First-principles data

Compound	Space group	Method	Result
Ti₂MoAu	P4/mmm, #123	DFT (PBEsol)	frequency of the lowest Γ-point optical mode (negative values denote imaginary frequencies) 120.2 cm⁻¹
NaAg₂SbS₄	I4̄2m, #121	r2SCAN+rVV10	splitting of the top two valence bands 0.10 eV